{"formula": "InSb0.978N0.022", "sg": "F-43m", "case": "random alloy", "xc": "r2SCAN+rVV10", "formation energy [eV/atom]": -0.18}
{"formula": "Cd3Al2Ge3O12", "sg": "Ia-3d", "xc": "r2SCAN+rVV10", "shear modulus [GPa]": 83, "Young's modulus [GPa]": 213}
{"formula": "Rb₂NiMnCl₆", "sg": "#166", "xc": "r2SCAN+U+rVV10 shifted to the HSE06 gap", "refractive index at long wavelengths": 1.79, "electronic permittivity": 3.20, "refractive index at 589 nm": 1.83, "birefringence at long wavelengths": 0.013, "birefringence at 589 nm": 0.014, "Abbe number": 23}
{"formula": "BiCuF₆", "sg": "#225", "xc": "r²SCAN", "sizes of spin moments (with spin-orbit coupling, Cu) [μB]": 1.11}
{"formula": "InGaSTe", "sg": "Ima2", "xc": "MGGAC", "electron effective mass [m_e]": 0.35}
{"formula": "La₂CoO₅", "sg": "#62", "xc": "HSE", "sizes of the largest moments within atomic spheres (Co) [μB]": 2.36, "sizes of the largest moments within atomic spheres (O) [μB]": 0.19}
{"formula": "amorphous C55H35Si10 at 2.283 g/cm³", "xc": "r2SCAN+rVV10", "remark": "a learned potential made the glass; the glass is under strong stress; this method failed its lab check; its conductivities tend to be low", "Allen-Feldman thermal conductivity (600 K) [W/(m K)]": 1.40}
{"formula": "SrMgHfPt2", "sg": "I-4m2", "xc": "HSE", "formation energy [eV/atom]": -0.88}
{"formula": "strontium hydroxide", "sg": "#62", "case": "hydrogen self-interstitial (Hᵢ), in the growth regime where the defect forms most readily", "xc": "r2SCAN with HSE06 band edges", "formation energy with Fermi level at valence band top (charge +1) [eV]": -2.16, "formation energy with Fermi level at valence band top (charge -1) [eV]": 5.82}
{"formula": "InSnTe2", "sg": "P4/mmm", "xc": "r²SCAN", "shear modulus [GPa]": 18, "Young's modulus [GPa]": 48}
{"formula": "LiCu₂NbS₄", "sg": "#144", "case": "niobium-site zirconium (Zr(Nb))", "xc": "the study of a defect (r2SCAN, against HSE06's band edges)", "defect's formation energy in mid-gap, under the growth that favours it [eV]": 1.54}
{"formula": "Ni₃Ir₂Pt₂", "sg": "#12", "xc": "r²SCAN", "states at the Fermi level per eV per atom of its element (Ni 3d)": 1.28, "states at the Fermi level per eV per atom of its element (Ir 5d)": 1.13, "states at the Fermi level per eV per atom of its element (Pt 5d)": 0.67}
{"formula": "thortveitite-type indium disilicate", "case": "oxygen vacancy defect (Vac(O)), Wyckoff site 2c, atomic coordinates 0, 0, 0.5", "xc": "DD-RSH-CAM", "remark": "further charges may be stable", "transition level above valence band (+2/0) [eV]": 5.31, "transition level below conduction band (+2/0) [eV]": 1.21}
{"formula": "Ti2InSi", "sg": "P4/mmm", "xc": "TPSS", "formation energy [eV/atom]": -0.42}
{"formula": "Er₄AgAl₁₂", "sg": "#229", "xc": "r²SCAN", "density [g/cm³]": 5.74, "energy above competing phases [meV/atom]": 9, "states at Fermi level [per eV per atom]": 0.32}
{"formula": "hexagonal tungsten bronze-type aluminium fluoride", "xc": "r²SCAN", "rms displacement along one axis at 0 K (Al) [Å]": 0.042, "rms displacement along one axis at 0 K (F) [Å]": 0.058}
{"formula": "Mg₂FeTaN₄", "sg": "#10", "xc": "GGA-PBEsol", "remark": "not the ground state", "magnetic moment [μB/atom]": 0.00}
{"formula": "Fe₂Pd₆Al", "sg": "#69", "xc": "r²SCAN", "log moment slope with log volume": 0.22, "hydrostatic bulk modulus [GPa]": 171}
{"formula": "C₄H₁₀O", "sg": "#1", "case": "under 3 GPa pressure", "xc": "rVV10", "remark": "without LO-TO splitting", "highest zone-center phonon [cm-1]": 3204}
{"formula": "Sc₃HfCo₄", "sg": "#47", "xc": "r²SCAN", "volume [Å³/atom]": 15.5}
{"formula": "CsRbIn2Br8", "sg": "I-4", "xc": "r2SCAN+rVV10", "formation energy [eV/atom]": -1.36}
{"formula": "KLaSe2", "sg": "P63/mmc", "xc": "r2SCAN+rVV10", "hole mass (in the ab plane) [m_e]": 2.1, "hole mass (along c) [m_e]": 0.71}
{"formula": "YNb3S6", "sg": "P63/mcm", "case": "(10-11) surface, ending in Nb over S, S, Nb, S and Y, from the bulk band edges", "xc": "r²SCAN", "surface electron affinity [eV]": 3.33}
{"formula": "CoIr2S5", "sg": "Pmn21", "xc": "r2SCAN+rVV10", "largest atomic moment [μB]": 1.72, "magnetisation [T]": 0.02, "size of the spin polarisation at Fermi level [%]": 4, "lead of parallel spins over the best other order [meV per magnetic atom]": -62}